Computed values

## La2PdPtGe4 (lanthanum palladium platinum germanide) (space group Amm2)
r2SCAN results
occupation n_5d per La atom: 2.1
centre of gravity of the occupied La 5d states with respect to the Fermi energy: -2.54 eV
occupation n_4f per La atom: 0.2
centre of gravity of the occupied La 4f states with respect to the Fermi energy: -1.80 eV
occupation n_4d per Pd atom: 9.2
centre of gravity of the occupied Pd 4d states with respect to the Fermi energy: -3.86 eV

## amorphous SiO2/largely crystalline HfO2 with an oxide layer of 50% Al and 50% Sc
r2SCAN results
remark: a learned potential made the glass
ΔVth: -0.108 V
thickness gain: 2.035 angstrom
energy per cation with respect to the bulk crystalline oxide: 0.355 eV

## LiTiRuP (space group F-43m)
PET-OMat-S+D3(BJ) (machine-learned potential) results
bulk modulus: 178 GPa

## GeMg2O4 (space group Fd-3m), Al replacing Mg (Al_Mg), in the growth that favours it most
r2SCAN with HSE06 band edges results
remark: further charges may be stable
formation energy (charge +1, Fermi level at VBM): -3.17 eV

## CSi7 (space group P-43m)
HSE06 + SOC results
Seebeck coefficient S of the undoped material at 300 K: -45 uV/K
Seebeck coefficient S of the undoped material at 600 K: 8 uV/K
Seebeck coefficient S of the undoped material at 900 K: 29 uV/K

## Fe6GeSi (space group P4/mmm), (001) surface plane, terminated by half a layer of FeGe, with 2 Fe beneath
r2SCAN results
vacuum work function: 4.34 eV

## HfO2 (hafnium oxide) (space group P3_121)
PBEsol results
remark: doubtful
directionally averaged hole effective mass (harmonic mean): 1.980 m₀

## RhSSb (space group P2_13)
r2SCAN results
electronic contribution to the dielectric constant from r2SCAN: 17.52